Crystal, Symmetry, Theory, Remark, Net magnetic moment [μB/formula unit]
Pd₃ScO₄, Pm3̄n, r2SCAN, -, 0.00
Ba₅Bi₃O₁₁, Amm2, r2SCAN, -, 0.00
MgZnAl2, Cmcm, PBEsol, -, 0.00
RbAsN₂, Cmce, r2SCAN, -, 0.00
Y₃Mn₂In₃, P6̄2m, HISS, another spin order may be lower, 9.04
RbSbCl₆, C2/c, r2SCAN+rVV10, -, 0.00
TiNbF8, Cmmm, HSE06, -, 0.00
Ti2In2N, R-3m, r2SCAN, -, 0.00